Q: What does r2SCAN with HSE06 band edges give for Ag vacancy in AgNb(PO4)2 [C2/m] (in the growth that favours it most) (remark: further charges may be stable)?
A: The formation energy (EF = Eg/2) is 0.78 eV.

Q: What does r2SCAN with HSE06 band edges give for V_F in BaAuSF [Cmme, no. 67] (optimal growth conditions for forming the defect)?
A: The formation energy (EF = Eg/2) is 1.83 eV.

Task: estimate the r2SCAN with HSE06 band edges result for Re_W in ZnWN2 [P6_3/mmc, no. 194] (in equilibrium with the host's decomposition products) (remark: further charges may be stable).
Answer: formation energy (EF = Eg/2) 2.31 eV

Q: What does r2SCAN with HSE06 band edges give for La_Hf in polar orthorhombic hafnium dioxide [Pca2_1, no. 29] (optimal growth conditions for forming the defect)?
A: The formation energy (EF = Eg/2) is 0.75 eV.

Task: estimate the r2SCAN with HSE06 band edges result for interstitial H in Y(CN2)F [P21/m] (in the growth that favours it most).
Answer: formation energy (EF = Eg/2) 1.74 eV

Task: estimate the r2SCAN with HSE06 band edges result for F_O in α-Ga4GeO8 [C2/m, no. 12] (4i site at (0.16, 0, 0.22), under the growth conditions most favorable for the defect).
Answer: formation energy (EF = Eg/2) -0.44 eV

Q: What does r2SCAN with HSE06 band edges give for V_P in ZnSiAsP [Cc, no. 9] (optimal growth conditions for forming the defect)?
A: The formation energy (EF = Eg/2) is 2.52 eV.

Task: estimate the r2SCAN with HSE06 band edges result for V_P in RuPS [P2_1/c, no. 14] (optimal growth conditions for forming the defect) (remark: further charges may be stable).
Answer: formation energy (EF = Eg/2) 2.56 eV

Task: estimate the r2SCAN with HSE06 band edges result for Fe_i in zinc-blende cadmium(II) sulfide [F-43m, no. 216] (optimal growth conditions for forming the defect) (remark: further charges may be stable).
Answer: formation energy (EF = Eg/2) 0.98 eV

Task: estimate the r2SCAN+rVV10 with HSE06 band edges result for As_S in AgBiP2S6 [P-1, no. 2] (2i site at (0.32, 0.3, 0.03), under the growth conditions most favorable for the defect).
Answer: formation energy (EF = Eg/2) 0.77 eV

Q: What does r2SCAN with HSE06 band edges give for V_P in beryllium diphosphide (BeP2) [C2/c, no. 15] (Wyckoff position 4e (0, 0.07, 0.25), at the chemical potential limit most favorable to the defect) (remark: further charges may be stable)?
A: The formation energy (EF = Eg/2) is 2.64 eV.

Q: What does r2SCAN with HSE06 band edges give for Ta_i in Si2(CN2)N2 [Aea2, no. 41] (in equilibrium with the host's decomposition products) (remark: further charges may be stable)?
A: The formation energy (EF = Eg/2) is 5.49 eV.

Q: What does r2SCAN with HSE06 band edges give for interstitial Ag in chalcopyrite AgInS2 [I-42d] (in the growth that favours it most)?
A: The formation energy (EF = Eg/2) is 0.62 eV.

Q: What does r2SCAN with HSE06 band edges give for S_P in Zn7P10 [Fdd2, no. 43] (16b position, fractional coordinates 0.08, 0.25, 0.21, optimal growth conditions for forming the defect) (remark: further charges may be stable)?
A: The formation energy (EF = Eg/2) is 0.45 eV.

Task: estimate the r2SCAN with HSE06 band edges result for Be_Al in La3BeAlS7 [P6_3, no. 173] (optimal growth conditions for forming the defect).
Answer: formation energy (EF = Eg/2) 0.19 eV

Q: What does r2SCAN with HSE06 band edges give for Li on Sr's site in Sr4RhTaO8 [Cmmm] (site 4j at 0 0.15 0.5, in the growth that favours it most) (remark: further charges may be stable)?
A: The formation energy (EF = Eg/2) is 0.27 eV.